Computed values

Crystal  Symmetry  Method  Remark  Static dielectric constant  observed
O$_2$Sn  Fd$\bar{3}$m, No. 227  DFT-PBE  -  7.5  O2Sn (P42/mnm): static permittivity = 9 (ceramic)
Cd$_2$MgTe$_3$  I$\bar{4}$m2, No. 119  DFT-PBEsol  doubtful  10.3  -
LuNa$_5$O$_{16}$W$_4$  C2/m, No. 12  DFT-r2SCAN  -  6.5  -
S$_4$Sc$_2$Zn  Fd$\bar{3}$m, No. 227  r2SCAN+rVV10  -  15.2  -